Calculated properties

r2SCAN+SOC gives ScNiP (space group Pnma, No. 62) (remark: The undoped crystal's own electrons and holes change the coefficient by 10 μV/K or more up to 10²⁰ per cm³ at 300 K, up to 10²⁰ at 600 K and up to 10²¹ at 900 K, and the second set's often at heavier doping and lower temperature too. Those values, of which some even have their sign reversed, hang on the overlap, and on giving electrons and holes the same relaxation time. r2SCAN can close a real gap. HSE06 gives these bands no gap) an intrinsic carrier concentration at 300 K of 5.7e+19 cm⁻³, an intrinsic carrier concentration at 600 K of 1.5e+20 cm⁻³ and an intrinsic carrier concentration at 900 K of 3.1e+20 cm⁻³.